Computed values

r²SCAN+SOC run on Tl2Rh2SnS6 (P-31m) finished: spin-orbit-induced spin splitting in the valence band = 0.00 meV, k-linear spin-splitting coefficient of the valence band = 0.00 eV Å, spin-splitting energy ΔE (CB) = 0.00 meV, spin-splitting coefficient αCB = 0.00 eV Å
r²SCAN+SOC run on TlNbF6 (Fm-3m) finished: spin-orbit-induced spin splitting in the valence band = 0.00 meV, k-linear spin-splitting coefficient of the valence band = 0.00 eV Å, conduction-band spin-orbit splitting ΔSO = 0.14 eV, spin-splitting energy ΔE (CB) = 0.00 meV, spin-splitting coefficient αCB = 0.00 eV Å